compound; symmetry; system; theory; result
SrAu2ZnSn; F222; F222 order; PBEsol; "density of states within about 0.4 eV of the Fermi level 0.440 states/eV per atom; energy relative to the I-4m2 order 3.529 meV/atom"
Sn3SiO5; P-6; -; r2SCAN+rVV10; calculated band gap 2.2 eV
LiZnPO4; I-4; -; MACE-MPA-0 (machine-learned potential); "shear modulus (Hill average) 29.65 GPa; Young's modulus (Hill average) 76.81 GPa; elastic constant C11 94.53 GPa; elastic constant C12 38.73 GPa; elastic constant C13 53.05 GPa; elastic constant C33 83.99 GPa"
Cs2ReCl5F; I4mm; -; r2SCAN+rVV10; net moment 0.0 μB/atom